Computed values

Task: estimate the r2SCAN result for CaMn4P12 (Im-3).
Answer: net spin moment 0.3 μ_B/atom

Task: estimate the r2SCAN result for titanium aluminum tantalum oxide (TiAlTa2O8) (I-4).
Answer: net spin moment 0.1 μ_B/atom

Q: What does r²SCAN+U+rVV10 give for FeTe3O7Cl (P2_1/c)?
A: The net spin moment is 0.0 μ_B/atom.

Task: estimate the r2SCAN result for Sc2SbTe (P6_3/mmc).
Answer: net spin moment 0.0 μ_B/atom

Q: What does r2SCAN give for Ti4CN2 (Cmcm)?
A: The net spin moment is 0.0 μ_B/atom.

Q: What does r²SCAN+U give for TlCa2PuCl8 (P2/m)?
A: The net spin moment is 0.4 μ_B/atom.

Q: What does r2SCAN give for manganese titanium nitride (Mn3TiN3) (P4/mmm)?
A: The net spin moment is 0.6 μ_B/atom.

Q: What does r²SCANh give for copper cadmium oxide (Cu2CdO4) (I4_1/a)?
A: The net spin moment is 0.0 μ_B/atom.

Q: What does r²SCAN+U give for Rb2HgNiF6 (Fm-3m)?
A: The net spin moment is 0.0 μ_B/atom.

Task: estimate the TM result for barium scandium ruthenium oxide (Ba3ScRu2O9) (P-3m1).
Answer: net spin moment 0.0 μ_B/atom

Q: What does r²SCANh give for Ba3ScBi3 intermetallic (C2/m)?
A: The net spin moment is 0.0 μ_B/atom.

Q: What does r2SCAN give for GaGe3N5 (P1)?
A: The net spin moment is 0.0 μ_B/atom.